Calculated properties

When mercury molybdenum oxide (Hg2Mo2O7) (P-1, No. 2) is calculated with r²SCAN with independent particles and HSE06's gap, the reciprocal dispersive power is 11.3, the polarization anisotropy of the absorption onset is 0.25 eV, the independent-particle electronic dielectric constant is 5.65, the maximum theoretical power conversion efficiency (PCE) of a solar absorber layer 500 nm thick is 2.8 % and the abs. coeff. (589 nm) is 0.00 per μm.
When MoO2Cl2 (Cc) is calculated with r²SCAN with independent particles and HSE06's gap, the reciprocal dispersive power is 10.0, the polarization anisotropy of the absorption onset is 0.12 eV, the independent-particle electronic dielectric constant is 4.50, the maximum theoretical power conversion efficiency (PCE) of a solar absorber layer 500 nm thick is 1.5 % and the abs. coeff. (589 nm) is 0.00 per μm.